| Compound | Symmetry | Case | Method | Result |
|---|---|---|---|---|
| Cu₂CdSiSe₃S | Cm | F_S | r²SCAN with HSE06 band edges | charge-state transition level (+1/-1) referenced to the VBM 1.52 eV; charge-state transition level (+1/-1) under the CBM 0.15 eV |
| Ag2Ga2SeS3 | C2 | Se on S's site, site 4c at 0.25 0.23 0.29, in the growth that favours it most | r²SCAN with HSE06 band edges | midgap formation energy 0.03 eV |